Simulation summary

Ti3Mo2Ni (P4/mmm) by TPSS -> density of states within about 0.2 eV of the Fermi level 1.052 states/eV per atom
chalcopyrite MgSnAs2 (I-42d), Sn interstitial by r2SCAN+rVV10 with HSE06 band edges (remark: further charges may be stable) -> transition level above valence band (+2/+1) 0.85 eV, transition level below conduction band (+2/+1) 0.44 eV, transition level above valence band (+1/0) 1.06 eV, transition level below conduction band (+1/0) 0.24 eV
PtTi2O6 (Cmmm) by DFT-r2SCAN -> energy of formation -2.41 eV/atom
U2O5 (C2/c) by r2SCAN+U -> electron mass (along c) 1.6 m_e, electron mass (along b) 2.3 m_e